DFT results

r²SCAN+rVV10 and r²SCAN gives Sr2MgBi2 (space group Cmc2_1, #36) a ν of the strongest IR band of 121 cm^-1, an infrared intensity IIR of the strongest IR-active phonon of 189 km/mol, a ΣI_IR of 935 km/mol and a highest polar LO phonon frequency of 248 cm^-1.

r2SCAN predicts that AgPtAuO4 (space group Imma, #74) has a worst-axis ρ0λ of 827 ×10⁻¹⁶ Ω m².

r²SCAN and r²SCAN+rVV10 gives C10H14CdN4O4 (space group P-1) a highest polar LO phonon frequency of 3269 cm^-1.

r2SCAN predicts that NiCu3 (space group Pmmm, #47) has an unscreened plasma frequency of 6.1 eV, an rms electron speed at EF of 0.59 ×10⁶ m/s, a density of states at the Fermi level for both spins of 0.45 per eV per atom, an EPC constant λ of 0.10, a transport e-ph coupling strength (λtr) of 0.10 and an energy below which phonons contribute 50% of the transport coupling constant λtr of 22 meV.

PBEsol gives SrPb4Se4S (space group Immm, #71) a cell volume per atom of 28.1 Å3/atom.

r2SCAN predicts that CeIr3Si2 (space group P6/mmm) has a Vzz at the Si nucleus of -3.09 ×10²¹ V/m² and a silicon electric field gradient (EFG) asymmetry parameter of 0.00.

PET-MAD-S 1.6 (machine-learned potential) gives the (010) surface of Sr2Ag2ZrS5 (space group C2/m, #12) (5.8 Å thick film) a surface energy per unit area of 0.88 J/m².

HSE06 predicts that CaF2 (calcium fluoride) (space group P-62m, #189) has a calculated energy gap of 9.37 eV. Measurements on CaF2 (Fm-3m) find a band gap of 11.92 eV.